Formula	Space group	System	Method	Lattice thermal conductivity (a) [W/(m K)]	Lattice thermal conductivity (b) [W/(m K)]	Lattice thermal conductivity (c) [W/(m K)]
CaTi(BO3)2	R-3	at 300 K	r²SCAN	10	10	6.2